crystal	symmetry	theory	result
AgSc2O2(PO4)	P-1	r2SCAN+rVV10	volume of the conventional unit cell 239.4 Å³; number of atoms in the cell 20; volume per atom 11.97 Å³
ScGaTe3	Pnma	r2SCAN+rVV10	volume of the conventional unit cell (20 atoms) 630.8 Å³
CsPt2B2	I4/mmm	r2SCAN+rVV10	volume of the conventional unit cell 200.2 Å³; number of formula units Z 2
La2Ir	Pnnm	BLYP	volume of the conventional unit cell (Z = 2) 210.7 Å³
Pb4SnSe5	I4/mmm	PET-OMat-S (machine-learned potential)	volume of the conventional unit cell 592.1 Å³; number of atoms in the cell 20
body-centered cubic Mo	-	DFT-r2SCAN	volume of the conventional unit cell (2 atoms) 31.29 Å³
Pb3S2I2	C2/m	DFT-PBEsol	volume of the conventional unit cell 473.2 Å³; number of atoms in the cell 14
FeTi2Si2	C2/m	DFT (LDA)	volume of the conventional unit cell 267.5 Å³; number of formula units Z 4; volume per atom 13.38 Å³
Ta3Mo	P21/m	PET-OMat-S (machine-learned potential)	volume of the conventional unit cell 140.5 Å³; number of formula units Z 2; volume per atom 17.56 Å³
Y6Te2S	C2/m	r2SCAN+rVV10	volume of the conventional unit cell (18 atoms) 489.1 Å³
MgZn5Se2Te4	P3m1	DFT-PBEsol	volume of the conventional unit cell (Z = 1) 321.1 Å³
SrIn2	P6/mmm	PET-MAD-S 1.6 (machine-learned potential)	volume of the conventional unit cell (3 atoms) 94.73 Å³; volume per atom 31.58 Å³
MnNi6Sn	P-6m2	DFT-r2SCAN	volume of the conventional unit cell (8 atoms) 96.00 Å³; volume per atom 12.00 Å³
Ag15CuCd8Ge8OSe31	P1	HSEsol	volume of the conventional unit cell 1603 Å³; number of formula units Z 1
TaMn2Pt9	P4/mmm	DFT-r2SCAN	volume of the conventional unit cell (Z = 1) 183.0 Å³; volume per atom 15.25 Å³
CdLaCuGa2	I-4m2	DFT-r2SCAN	volume of the conventional unit cell 204.5 Å³; number of formula units Z 2